Calculated properties

DFT-PBEsol predicts that Fe4Ge4Hf2Nb (Immm) (remark: another spin order may be lower) has a magnetic moment of 4.30 μB/formula unit.

r2SCAN+rVV10 predicts that InS2Tl (I-42d) has a magnetic moment of 0.00 μB/formula unit.

r2SCAN+rVV10 predicts that Na4P2S7 (C2) has a magnetic moment of 0.00 μB/formula unit.

r2SCAN+D4 predicts that AgAlP2Se6 (C2) has a magnetic moment of 0.00 μB/formula unit.

SCAN gives Co2GaGe (Fm-3m) a magnetic moment of 1.45 μB/formula unit.

r2SCAN+rVV10 predicts that Ge3La2Li (Fmmm) has a magnetic moment of 0.00 μB/formula unit.

r2SCAN+rVV10 predicts that Cd2NaTe4Y (P-3m1) has a magnetic moment of 0.00 μB/formula unit.

DFT (r2SCAN) gives Ga2In2La3 (C2/m) a magnetic moment of 0.45 μB/formula unit.

DFT (r2SCAN) predicts that O4ReSi (I41md) has a magnetic moment of 0.00 μB/formula unit.

r2SCAN+rVV10 gives FeGa2Te5 (Pmma) a magnetic moment of 0.00 μB/formula unit.

DFT (r2SCAN) gives Ba5F10Mn2Te2 (R-3m) a magnetic moment of 0.00 μB/formula unit.

r2SCAN+U gives Ba4MnO5 (Immm) (remark: the magnetic order is undecided) a magnetic moment of 3.6 μB/formula unit.